| formula | symmetry | system | method | remark | result |
|---|---|---|---|---|---|
| Nb6Mo5Ru | Immm | - | r2SCAN | - | rigidity modulus 93.7 GPa; Young's modulus 247 GPa; Poisson's ratio (μ) 0.32; crystal density 9.53 g/cc; bulk modulus under hydrostatic loading 229 GPa; elastic anisotropy (universal index) 0.54 |
| InGaAlP3 | Cm | - | PBEsol | - | lowest zone-centre optic mode frequency (negative when imaginary) 79.42 cm⁻¹; average high-frequency dielectric constant 9.952; average lattice thermal conductivity at 300 K 30.74 W/m-K; direction-averaged lattice contribution to the thermal conductivity at 300 K with every element isotopically pure 30.98 W/m-K; mean long-wavelength refractive index 3.155 |
| CdGa3SiP5 | C2221 | - | r2SCAN | - | rigidity modulus 51 GPa; Young's modulus 128 GPa |
| Y2Pt5Au | Pbam | - | r2SCAN | - | elastic constant C11 281 GPa; elastic constant C12 110 GPa; elastic constant C13 137 GPa; elastic constant C22 285 GPa; elastic constant C23 136 GPa; elastic constant C33 248 GPa |
| HgBeS2 | Pna21 | absolute temperature 600 K | r2SCAN | - | percentage ratio of third-order to harmonic forces under classical thermal sampling 29; 4ph percentage of the scattering rate of heat-carrying modes 26; Wigner coherence term as a percentage of total κL 28 |
| Ba5Sb2OSe | P4/mmm | holes | r2SCAN + SOC | The undoped crystal's own electrons and holes change the coefficient by 10 μV/K or more up to 10¹⁸ per cm³ at 900 K, and the second set's often at heavier doping and lower temperature too. Those values hang on the gap, and on giving electrons and holes the same relaxation time. r2SCAN usually makes a gap too narrow | Seebeck coefficient at 300 K and a carrier concentration of 1e+18 cm⁻³ 386 uV/K; Seebeck coefficient at 300 K and a carrier concentration of 1e+19 cm⁻³ 197 uV/K; Seebeck coefficient at 300 K and a carrier concentration of 1e+20 cm⁻³ 47 uV/K; Seebeck coefficient at 300 K and a carrier concentration of 1e+21 cm⁻³ 27 uV/K |
| KCr3Te3 | P63/m | - | r2SCAN shifted to the HSE06 gap | - | computed absorption onset relative to the band gap 0.04 eV; photon energy at which the direct absorption coefficient reaches 10 μm⁻¹ 1.28 eV; direct absorption coefficient at 589 nm 14 per μm; η_max of an ideal 0.5 μm thick solar cell (direct transitions only) 31.7 % |
| ZnNiSi2O6 | C2/c | - | r2SCAN+U | - | effective electron mass at 17° to the a direction 0.55 m_0; electron effective mass perpendicular to that direction 0.49 m_0 |
| Cu(BF4)F | C2/c | - | GW (G₀W₀@r2SCAN) | - | spectral weight of the quasiparticle peak at the VBM 0.69; quasi-particle pole strength at the conduction band bottom 0.68 |
| Sr2Ag5Zn4 | Fmmm | - | r2SCAN | - | reflectance at 450 nm 65 %; reflectance at 550 nm 77 %; reflectance at 633 nm 79 %; reflectance at 650 nm 78 % |
| ordered Sn0.25Si0.75 | P-4m2 | - | PBEsol | - | lowest zone-centre optic mode frequency (negative when imaginary) 88.46 cm⁻¹ |
| C12H15BrN2O2 | P21/m | - | r2SCAN+rVV10 | - | m*_DOS (electrons) 8.5 m_0; effective density of states at the conduction band edge at 300 K 6.2e+20 cm^-3; energy separation to the next conduction band 0.13 eV; effective mass (holes) 7.7 m_0; m*_DOS,h 6.7 m_0; effective density of states for holes at T = 300 K 4.4e+20 cm^-3 |
| Y3PtTe | P21/m | - | r2SCAN+rVV10 | - | unscreened free-electron (Drude) plasma energy 1.75 eV; lowest bare plasma energy over all polarisations 1.45 eV; energy of the lowest plasmon mode 13.75 eV; −ε1/ε2 at 633 nm 0.07; solar-weighted absorptance of an optically thick sample 51 %; visible light transmittance of a 10 nm film 38 % |
| LiCaSi2 | Pnma | - | r2SCAN | - | computed bandgap energy 0.0 eV |
| Zn2Sb3As | P41 | - | r2SCAN | - | magnetic moment 0.0 μB/atom |
| In3SbTe3 | Cm | - | r2SCAN+rVV10 | - | magnetic moment 0.0 μB/atom |
| TaMoN(001) [P4/nmm] covered by Ti5Se4(110) [I4/m] | - | - | r2SCAN+rVV10 | - | work of separation 1.14 J m-2; closest atomic contact across the interface 2.20 Å; Φ(Ti5Se4) − Φ(TaMoN) 0.911 eV |
| KV(CO3)(PO4) | P21 | - | r2SCAN+U | - | ⟨V_Bader⟩(K) 21.3 Å³; ⟨V_Bader⟩(V) 7.0 Å³; ⟨V_Bader⟩(C) 3.1 Å³; ⟨V_Bader⟩(P) 2.7 Å³; ⟨V_Bader⟩(O) 15.5 Å³ |
| Ba2NiSb2 | Ibam | - | HSE06 | - | magnitude of the largest Ni magnetic moment within atomic spheres 0.96 Bohr magnetons |
| NiV(BO3)2 | P-1 | at 600 K | r2SCAN+U | - | κL along a 7.2 W/m-K; κL,b 7.2 W/m-K; κL along c 6.0 W/m-K |
| (001)-oriented α-tellurium dioxide surface | P41212 | O-terminated, with Te beneath, from the bulk band edges | HSE06 | - | surface ionization potential 6.7 eV |
| (001)-oriented K2CuNbS4 surface | Fddd | K-terminated, with 2 S beneath, from the bulk band edges | r2SCAN+rVV10 | - | CBM depth below vacuum 2.6 eV |
| CdBr2(0001) [P63mc] [4H polytype] with a Co2FeAl(111) [Fm-3m] overlayer | - | - | r2SCAN+rVV10 with HSE06 band edges | this method failed a lab check: a barrier's change between two metals on one substrate | Schottky barrier to the conduction band 0.103 eV; Schottky barrier to the valence band 3.78 eV |
| BaMg2(PO4)2 | P-3 | - | r2SCAN | - | elastic constant C11 117 GPa; elastic constant C12 58.1 GPa; elastic constant C13 53.0 GPa; elastic constant C33 103 GPa; elastic constant C44 22.0 GPa; elastic constant C14 3.9 GPa |
| (01-1)-oriented BaTi10O20 surface | P-1 | Ba-terminated, with 5 O beneath | r2SCAN+U | - | E_surf 0.7 J m-2 |
| Ti2ZrMoS8 | P2/m | -2.25% uniaxial strain along [100] | PBEsol+DMFT | - | maximum dynamically screened moment of a d shell in the paramagnetic state 0.657 Bohr magnetons; largest instantaneous d-shell magnetic moment 1.914 Bohr magnetons; mass enhancement factor 1.417 |
| TaAl3 (tantalum trialuminide) | Pm-3m | - | HSE12 | - | lowest zone-centre optic mode frequency (negative when imaginary) 200.0 cm⁻¹ |
| CdP2 | Pna21 | at 600 K | r2SCAN | - | median mean free path of heat carriers 150 nm; median group speed of heat-conducting phonon modes 2.4 km s⁻¹; median relaxation time of heat-carrying phonons 55 ps |
| SrIrAs2 | Cmcm | - | r2SCAN | - | 5d-projected electron count per Ir site in the occupied bands 8.1; EF-referenced center of mass of the occupied Ir 5d partial DOS -3.15 eV; 4s-projected electron count per As site in the occupied bands 1.7; EF-referenced center of mass of the occupied As 4s partial DOS -11.53 eV; 4p-projected electron count per As site in the occupied bands 3.8; EF-referenced center of mass of the occupied As 4p partial DOS -3.77 eV |
| CrNb2Te6 | C2/m | - | r2SCAN+rVV10 | - | Cr 3d PDOS at EF (states/eV/Cr atom) 0.25; Nb 4d PDOS at EF (states/eV/Nb atom) 0.82; Te 5s PDOS at EF (states/eV/Te atom) 0.010; Te 5p PDOS at EF (states/eV/Te atom) 0.32 |
| MnPd4Ag | P4/mmm | double counting: fixed, bands: r2scan, kelvin: 600 | r2SCAN+DMFT at 600 K with a fixed double counting | - | magnetic-ion share of the DMFT DOS at the gap edge where that share is smaller (0 if gapless or if a wide band sets the gap) 0.00 %; DMFT average long-lived local moment per Mn atom 4.15 Bohr magnetons |
| Ba3Au2Ge2 | Immm | - | r2SCAN | - | plasma frequency 2.34 eV; √⟨v_F²⟩ 3.56 ×10⁵ m/s; bulk resistivity × electron mean free path 34.6 ×10⁻¹⁶ Ω m²; smallest principal plasma frequency 2.00 eV; maximum plasma energy ħω_p 2.73 eV; resistivity–mean free path product along the best axis 26.7 ×10⁻¹⁶ Ω m² |